{"compound": "Cd₂₁PtSe₂₂", "space_group": "P1̄", "method": "HSE06", "volume of the unit cell [Å³]": 1034, "number of formula units Z": 1}
{"compound": "aluminum arsenide", "method": "PET-MAD-S 1.6 (machine-learned potential)", "volume of the unit cell [Å³]": 183.4, "number of atoms in the cell": 8}
{"compound": "Ga₃PBiSb", "space_group": "Cm", "method": "GGA-PBEsol", "volume of the unit cell [Å³]": 315.8, "number of formula units Z": 2}
{"compound": "TiCuAl", "space_group": "Cmcm", "method": "r²SCAN", "volume of the unit cell (24 atoms) [Å³]": 346.3, "volume per atom [Å³]": 14.43}
{"compound": "CuRhTe₄", "space_group": "P2₁/c", "method": "r²SCAN", "volume of the unit cell [Å³]": 283.6, "number of formula units Z": 2, "volume per atom [Å³]": 23.63}
{"compound": "Ga₂GeS", "space_group": "I4̄2d", "method": "r²SCAN", "volume of the unit cell (Z = 4) [Å³]": 353.1, "volume per atom [Å³]": 22.07}
{"compound": "ThPt", "space_group": "Cmcm", "method": "AM05", "volume of the unit cell (Z = 4) [Å³]": 190.6}
{"compound": "CaAlGe", "space_group": "P63/mmc", "method": "r²SCAN", "volume of the unit cell (12 atoms) [Å³]": 269.5}
{"compound": "BaCu(PO4)F", "space_group": "P212121", "method": "r2SCAN+U", "volume of the unit cell (Z = 4) [Å³]": 416.6, "volume per atom [Å³]": 13.02}
{"compound": "Sb₄S₃Se₃", "space_group": "Pmn2₁", "method": "r2SCAN+D3(BJ)", "volume of the unit cell [Å³]": 521.9, "number of formula units Z": 2}
{"compound": "Mn₅P₃N₈", "space_group": "P1", "method": "r²SCAN", "volume of the unit cell [Å³]": 173.1, "number of formula units Z": 1}
{"compound": "TaNb₂Ag₆", "space_group": "R3̄m", "method": "GGA-PBEsol", "volume of the unit cell (hexagonal axes) [Å³]": 449.6, "number of atoms in the cell": 27}
{"compound": "titanium disulfide", "space_group": "Pa3̄", "method": "r²SCAN", "volume of the unit cell (12 atoms) [Å³]": 216.0, "volume per atom [Å³]": 18.00}
{"compound": "GaAlAs₂", "space_group": "P3m1", "method": "r2SCAN+D3(BJ)", "volume of the unit cell [Å³]": 90.10, "number of formula units Z": 1, "volume per atom [Å³]": 22.52}
{"compound": "CdZn₄SSe₄", "space_group": "Imm2", "method": "SevenNet-l3i5+D3(BJ) (machine-learned potential)", "volume of the unit cell [Å³]": 463.3, "number of atoms in the cell": 20}
{"compound": "Cs₂InScBr₆", "space_group": "Fm3̄m", "method": "GGA-PBEsol", "volume of the unit cell [Å³]": 1479, "number of atoms in the cell": 40}
{"compound": "FePdO₄", "space_group": "Cmmm", "method": "r²SCAN", "volume of the unit cell [Å³]": 116.0, "number of formula units Z": 2}
{"compound": "FeCoB₂", "space_group": "Pmn2₁", "method": "GGA-PBE", "volume of the unit cell [Å³]": 62.95, "number of atoms in the cell": 8}
{"compound": "PtRu₂GaAl₂", "space_group": "Cmmm", "method": "PET-OMat-S (machine-learned potential)", "volume of the unit cell (Z = 2) [Å³]": 167.2}
{"compound": "Hf3ZrO8", "space_group": "P1", "method": "r²SCAN", "volume of the unit cell [Å³]": 139.2, "number of atoms in the cell": 12}
{"compound": "CaAlYZn", "space_group": "P4mm", "method": "r²SCAN", "volume of the unit cell (4 atoms) [Å³]": 96.27, "volume per atom [Å³]": 24.07}
{"compound": "MnZn₃", "space_group": "Pm3̄m", "method": "GGA-PBEsol", "remark": "not the ground state", "volume of the unit cell [Å³]": 52.14, "number of atoms in the cell": 4}
{"compound": "Mg₄RhPd", "space_group": "P4/mmm", "method": "GGA-PBEsol", "volume of the unit cell (Z = 1) [Å³]": 103.2}
{"compound": "CaVC", "space_group": "P4/nmm", "method": "r²SCAN", "volume of the unit cell (6 atoms) [Å³]": 104.4}
{"compound": "Nb2CS MAX phase", "space_group": "P63/mmc", "method": "LDA", "volume of the unit cell (8 atoms) [Å³]": 105.2}
{"compound": "W₄AuSnC₂", "space_group": "P6̄m2", "method": "rVV10", "volume of the unit cell (8 atoms) [Å³]": 119.7}
{"compound": "Ir₂SnPb₇", "space_group": "Cm", "method": "GGA-PBEsol", "volume of the unit cell (Z = 2) [Å³]": 507.4}
{"compound": "Ti₅W₃CN₃", "space_group": "Imm2", "method": "r²SCAN", "volume of the unit cell [Å³]": 297.8, "number of atoms in the cell": 24}
{"compound": "PmLuO₃", "space_group": "Cm", "method": "r²SCAN", "volume of the unit cell (Z = 6) [Å³]": 425.7, "volume per atom [Å³]": 14.19}
{"compound": "cerussite (PbCO3)", "space_group": "Pnma", "method": "SCAN", "volume of the unit cell [Å³]": 267.4, "number of formula units Z": 4, "volume per atom [Å³]": 13.37}
{"compound": "LiRuIn₂", "space_group": "Fm3̄m", "method": "PBEsol+SOC", "volume of the unit cell (16 atoms) [Å³]": 265.7, "volume per atom [Å³]": 16.61}
{"compound": "Hf₄ZnGaN₂", "space_group": "P6̄m2", "method": "SevenNet-0 (machine-learned potential)", "volume of the unit cell (Z = 1) [Å³]": 125.6}